Calculations on Ga3AlAsN3 (Pm) with r2SCAN yield an electronic DOS in a window of about ±0.2 eV centered on the Fermi energy of 0.067 states/eV per atom.